Within r²SCAN+U, TcMo3O11 [Cm, #8] is found to have a net moment per magnetic atom with spins free to turn of 0.00 μB.